Calculated properties

1. cubic ZnS(110) on a CuAlSe₂(110) substrate: HSE06 (remark: this method missed its lab check) conduction offset (film less substrate) -0.03 eV
2. SrF₂(110) on a GaAs(110) substrate: HSE06 (remark: this method missed its lab check) conduction offset (film less substrate) 1.55 eV